Calculated properties

the La-Cu compound La3Cu2 in I4/mmm was studied in DFT-HSE06, where its unit cell volume (Z = 2) equals 278.6 Å³ and its volume per atom equals 27.86 Å³.
Within DFT-r2SCAN, ScAgZn2 in Fm-3m is found to have a conventional cell volume of 262.0 Å³, a number of atoms in the cell of 16 and a volume per atom of 16.37 Å³.